Calculated properties

HSE06 run on Hf5ZrGa2N2 in Amm2 finished: theoretical energy band gap = 0.0 eV
r2SCAN run on Ca2NiSn3 in Fmmm finished: theoretical energy band gap = 0.0 eV
rSCAN run on HgZn2SeTe2 in Imm2, +1% uniaxial strain along [010] finished: theoretical energy band gap = 0.6 eV
HSE06 run on RbTlCu2I4 in I222 finished: theoretical energy band gap = 3.7 eV